DFT results

Formula  Symmetry  Method  Result
Rb2KBiO3  P2_13, no. 198  HSE06  cell volume V (28 atoms) 695.8 Å³
In2PAs  P3m1, no. 156  PBE+D3(BJ)  unit cell volume 327.9 Å³; number of formula units Z 3
Y2LuRu2In  I4/mmm, no. 139  r²SCAN+SOC  unit cell volume (24 atoms) 513.9 Å³; volume per atom 21.41 Å³
In2PN  P3m1, no. 156  PBEsol  unit cell volume (4 atoms) 80.52 Å³
HgBeTe2  I-42d, no. 122  r²SCAN+rVV10  cell volume V (16 atoms) 443.0 Å³
AgCuHgI4  I-4, no. 82  r2SCAN  volume of the unit cell (14 atoms) 507.8 Å³
SnPb4Se2Te3  R3m  r2SCAN  conventional cell volume (hexagonal axes) 964.4 Å³; number of atoms in the cell 30
Li2CdZnP2  R3m, no. 160  PET-OMat-S (machine-learned potential)  conventional cell volume (hexagonal axes) 315.8 Å³; number of formula units Z 3; volume per atom 17.54 Å³
NaBiSSe  R3m, no. 160  PET-MAD-S 1.6 (machine-learned potential)  volume of the conventional unit cell (hexagonal axes) 305.8 Å³; number of atoms in the cell 12
PdCu3N  Pm-3m  OFR2  unit-cell volume (Z = 1) 56.35 Å³; volume per atom 11.27 Å³
SrSiO2(OH)2  Fdd2, no. 43  r2SCAN  volume of the conventional unit cell (64 atoms) 693.8 Å³; volume per atom 10.84 Å³
CaYAg2Ge2  P-3m1, no. 164  PET-OMat-S (machine-learned potential)  volume of the conventional unit cell (Z = 1) 133.0 Å³; volume per atom 22.16 Å³
AsS2  P2_1, no. 4  rev-vdW-DF2  cell volume V 523.3 Å³; number of formula units Z 8
CsRb3Cd2Sn2Te8  P222, no. 16  PET-MAD-S 1.6+D3(BJ) (machine-learned potential)  conventional cell volume 585.5 Å³; number of formula units Z 1
In2Te3  Imm2  r²SCAN+rVV10  conventional cell volume 360.3 Å³; number of formula units Z 2
CsCl-type BaSe  -  WC  conventional cell volume (2 atoms) 60.72 Å³